First-principles data

Formula	Space group	Method	Magnetisation μ<sub>0M</sub> [T]	Spin polarization ratio at the Fermi level [%]
Sc3IrAg	Cmcm	DFT (r2SCAN)	0.15	4
tetragonal SrScMg<sub>2</sub>	P4/mmm	DFT (r2SCAN)	0.026	-9
monoclinic Sc<sub>8</sub>AgTe<sub>3</sub>	Pm	DFT (r2SCAN)	0.005	-1
cubic TaFeRu<sub>2</sub>	Fm-3m	DFT (r2SCAN)	0.95	-18